Calculated properties

Within r2SCAN, Co2GaAl (P4/mmm) is found to have a volume of the unit cell of 45.92 Å³ and a number of formula units Z of 1.

Within r2SCAN, AgZn2AlSe4 (I-4) is found to have a volume of the unit cell (16 atoms) of 378.4 Å³.